NaYb(CO₃)F₂ in Pnma by r²SCAN → E_f -2.79 eV/atom
Ag₂GaAlSe₂S₂ in C2 by r²SCAN → D_calc 4.84 g/cm³, energy above the convex hull of competing phases 25 meV atom⁻¹, crystal binding energy relative to isolated atoms 3.59 eV/atom
MnAuO3 in P21/m, at 300 K by r2SCAN+U → median velocity of phonons carrying heat along the best-conducting direction 2.3 km s⁻¹, median τph (heat carriers, highest-κ direction) 23 ps
Ba5CrN5 in C2/m, neutral Ba vacancy, site 4i at 0.34 0 0.01, Ba-rich by r2SCAN+rVV10 → defect formation enthalpy ΔHf 2.65 eV
Sr2BiIrO6 in R-3 by PBEsol+U → static dielectric constant 52.5
ScIr₂Al₂ in P4/mbm by r²SCAN → atomic volume 15.3 Å³ per atom
EuLuPd₂ in P4/mmm by r²SCAN → atomic volume 21.7 Å³ per atom
Hg₂Ge₂PAs₃ in C2, S_As defect (site 2 of 2), doped with 16.7% sulfur by r²SCAN → cell parameter a 12.68 angstrom, b 5.940 angstrom, unit-cell parameter c 5.947 angstrom, average distance from the impurity site to the 4 nearest atoms 2.660 angstrom, change in cell volume per atom 1.443 %